formula  symmetry  case  theory  remark  surface energy γ [J m-2]
GaSiO₃(10-10)  P-31m, #162  -  DFT-r2SCAN  -  1.36
Sr₃Zn₂Sn₄(110)  C2/m, #12  8.7 Å slab  DFT-HSE06  doubtful: it includes the strain energy of another functional's geometry  0.60
CuAu-I ordered InGaAs₂(110)  -  -  r²SCAN+rVV10  -  0.91
SrLaNiRuO6  Pc  (010) surface  DFT-r2SCAN  -  1.33